{"compound": "Br₆CoCu₂", "space_group": "Ibam", "method": "r2SCAN+U+rVV10", "magnetic moment [μB per formula unit]": 0.00}
{"compound": "Ca2TaWN4", "space_group": "P-6m2", "method": "DFT (r2SCAN)", "magnetic moment [μB per formula unit]": 0.00}
{"compound": "Co4AgRuAl4", "space_group": "P2/m", "method": "PBEsol+SOC", "remark": "another spin order may be lower", "magnetic moment [μB per formula unit]": 5.03}
{"compound": "PuZn₂", "space_group": "Fd3̄m", "method": "DFT (PBEsol)", "remark": "other calculations of this phase find no net moment", "magnetic moment [μB per formula unit]": 5.40}
{"compound": "AgBiTe2", "space_group": "R-3m", "method": "r2SCAN+rVV10", "magnetic moment [μB per formula unit]": 0.00}
{"compound": "CeCoGe", "space_group": "P4/nmm", "method": "DFT (PBEsol)", "magnetic moment [μB per formula unit]": 1.21}
{"compound": "SrPb5Sn2", "space_group": "I4/mmm", "method": "DFT (PBEsol)", "magnetic moment [μB per formula unit]": 0.00}
{"compound": "Cs7SbTe2", "space_group": "Immm", "method": "r2SCAN+rVV10", "magnetic moment [μB per formula unit]": 0.00}
{"compound": "Se₂Te", "space_group": "P3̄m1", "method": "r2SCAN+rVV10", "magnetic moment [μB per formula unit]": 0.00}
{"compound": "AsNi₈", "space_group": "I4/mmm", "method": "DFT (r2SCAN)", "magnetic moment [μB per formula unit]": 4.09}
{"compound": "BaLa2PtO5", "space_group": "P4/mbm", "method": "DFT (r2SCAN)", "magnetic moment [μB per formula unit]": 0.00}
{"compound": "Cu3Au-type Ir₃Zr", "method": "DFT (PBE)", "magnetic moment [μB per formula unit]": 0.00}
{"compound": "CrF₃K", "space_group": "I4/mcm", "method": "r2SCAN+U", "magnetic moment [μB per formula unit]": 0.00}
{"compound": "MoCu3RuNi3", "space_group": "Amm2", "method": "hybrid DFT (HSE06)", "remark": "another spin order may be lower", "magnetic moment [μB per formula unit]": 3.40}
{"compound": "CoMn₂Pb", "space_group": "Imm2", "method": "DFT (r2SCAN)", "magnetic moment [μB per formula unit]": 0.00}
{"compound": "BaCuF₇Zn", "space_group": "P2₁/c", "method": "r2SCAN+U", "magnetic moment [μB per formula unit]": 0.00}
{"compound": "BiGd₄N₄Sb", "space_group": "P4/mmm", "method": "hybrid DFT (HSE06)", "remark": "another spin order may be lower", "magnetic moment [μB per formula unit]": 24.48}
{"compound": "NiPd", "space_group": "R3̄m", "method": "optB88-vdW", "magnetic moment [μB per formula unit]": 1.05}
{"compound": "B₂CaH₈", "space_group": "C2", "method": "DFT (r2SCAN)", "magnetic moment [μB per formula unit]": 0.00}
{"compound": "La₄₇MgNi₁₅O", "space_group": "Cm", "method": "DFT (r2SCAN)", "remark": "the magnetic order is undecided", "magnetic moment [μB per formula unit]": 2.87}
{"compound": "GeMn2F6", "space_group": "P-31m", "method": "DFT (PBEsol)", "remark": "another spin order may be lower", "magnetic moment [μB per formula unit]": 10.00}
{"compound": "InS", "space_group": "P6₃/mmc", "method": "r2SCAN+rVV10", "magnetic moment [μB per formula unit]": 0.00}
{"compound": "Al₄Fe₅Ga", "space_group": "P4/mmm", "method": "DFT (r2SCAN)", "remark": "doubtful: it relaxed to a cell whose proportions differ from the given one's by over 8%; other calculations of this phase find no net moment", "magnetic moment [μB per formula unit]": 10.55}
{"compound": "In₂MgS₂Se₂", "space_group": "R3̄m", "method": "r2SCAN+rVV10", "magnetic moment [μB per formula unit]": 0.00}